First-principles data

[DFT (r2SCAN)] alpha-cadmium sulphate, at a pressure of 8 GPa (remark: without LO-TO splitting): top optical phonon = 1147 cm-1